Calculated properties

monoclinic NbO₅V in Cm by PBE+U → unit cell volume 189.1 Å³, number of formula units Z 2, volume per atom 13.51 Å³
tetragonal Ir₉TaV₂ in P4/mmm by HSE → unit cell volume (Z = 1) 167.6 Å³